DFT results

Crystal, Symmetry, Theory, Result
tetragonal PbPa2NpO8, I-4m2, r2SCAN shifted to the HSE06 gap, refractive index n (λ → ∞) 2.36; optical permittivity ε_opt 5.55; n at 589 nm 2.49; Δn (long-wavelength limit) 0.010; birefringence at a wavelength of 589 nm 0.002; photon energy at which the direct absorption coefficient reaches 1 μm⁻¹ 2.61 eV
monoclinic RbPbYO3, P21/m, r2SCAN+rVV10 shifted to the HSE06 gap, refractive index n (λ → ∞) 2.04; optical permittivity ε_opt 4.14; n at 589 nm 2.10; Δn (long-wavelength limit) 0.103; birefringence at a wavelength of 589 nm 0.114; Abbe number 22